{"compound": "VPdGa₂", "space_group": "P4/mmm", "method": "DFT (r2SCAN)", "magnetic moment [μB/atom]": 0.0}
{"compound": "La2In3Al", "space_group": "Fmmm", "method": "DFT (r2SCAN)", "average Bader volume of La [Å3]": 25.3, "average Bader volume of In [Å3]": 30.7, "average Bader volume of Al [Å3]": 21.7}